Calculated properties

| Compound | Symmetry | Theory | Strongest IR peak position in HSE06 [cm-1] | Band strength A of the most intense infrared absorption with the HSE06 hybrid functional [km/mol per formula unit] | HSE06 total integrated infrared absorption intensity per unit volume [km/mol per Å³] | Strongest IR line intensity normalized to the sum of all IR intensities, calculated with HSE06 [%] | Highest Γ-point phonon frequency without LO–TO splitting (HSE06) [cm-1] |
|---|---|---|---|---|---|---|---|
| rhombohedral lutetium scandate (LuScO3) | R-3, no. 148 | HSE06 | 310 | 1879 | 74.58 | 40 | 635 |